Crystal, Space group, Theory, Result
NaBiSe2, "P41212, #92", r²SCAN, total magnetic moment 0.00 μB per formula unit
AlTi7N8, Fm-3m, r²SCAN, net moment per formula unit 0.00 μB